crystal, symmetry, method, remark, total magnetization per formula unit [Bohr magnetons]
Hf3VFe4 intermetallic, "P4/mmm, tetragonal", r²SCAN, doubtful, 2.30
B3N3H2, "Pmmn, orthorhombic", r2SCAN+rVV10, -, 0.00
hafnium zirconium vanadium selenide Hf2ZrVSe8, "P-3m1, trigonal", PBE+rVV10L, another spin order may be lower, 1.08
cerium hafnium oxide Ce5Hf2O12, "C2/m, monoclinic", r²SCAN, the magnetic order is undecided, 0.00
AlVWO6, P-31c, r2SCAN+U, -, 0.00
ScPtZn, P63/mmc, r²SCAN, -, 0.00
Sr2Cu2Ga intermetallic, "P-3m1, trigonal", r²SCAN, -, 0.00
cerium technetium iron boride CeTcFeB6, "Imm2, orthorhombic", r²SCAN, -, 0.00
CoLiSbO4, "C2/m, monoclinic", r²SCAN, -, 0.00
Mn2W intermetallic, "I4/mmm, tetragonal", r2SCAN+rVV10, another spin order may be lower, 4.74
yttrium mercury fluoride Y2HgF7, "C2/m, monoclinic", GGA-PBE, -, 0.00
Bi2SbTe3, P-3m1, HSE06+D3, -, 0.00
HfIrSn4 intermetallic, "P4/nbm, tetragonal", r²SCAN, -, 0.00
Sn7Hg2Au4Pt2Co6Nb7, "Amm2, orthorhombic", r²SCAN, -, 0.00
AlZnPS, "R3, rhombohedral", r²SCAN, -, 0.00
CuAsS2, "Pnma, orthorhombic", r2SCAN+rVV10, -, 0.00
tetragonal scheelite VBiO4, -, r²SCAN, -, 0.00
V3Li2O4F4, "Pm, monoclinic", PBE+U, another spin order may be lower, 5.00
MnFe3Co, Cm, HSEsol, another spin order may be lower, 13.48
AlGeTe, "R-3m, rhombohedral", vdW-DF-cx, -, 0.00
BaTa3Zn5, P-3m1, r²SCAN, -, 0.00
tantalum iron germanide TaFeGe, "P4/nmm, tetragonal", r²SCAN, -, 0.00
Ni4SiB, "Pm, monoclinic", r²SCAN, -, 0.00
W2NiBP2, C2/m, GGA-PBE, -, 0.00
IrRuLaBa3O9, "P63mc, hexagonal", r²SCAN, -, 0.00
nickel gallium nitride Ni4GaN, "Cmmm, orthorhombic", r²SCAN, the magnetic order is undecided, 0.00
copper cobalt oxide Cu2Co3O5, "P-3m1, trigonal", r2SCAN+U, the magnetic order is undecided, 5.0
molybdenum rhenium oxide Mo3ReO12, "Pc, monoclinic", r2SCAN+U, -, 0.00
Lu4NiCd, F-43m, GGA-PBE, -, 0.00
gadolinium copper sulfide Gd2Cu2S5, "P42/m, tetragonal", r²SCAN, another spin order may be lower, 13.70
scandium manganese silicide Sc2Mn3Si, "P63/mmc, hexagonal", r²SCAN, -, 2.80
MnSrCs2I4Br2, "I4/mmm, tetragonal", DFT-LDA, another spin order may be lower, 5.0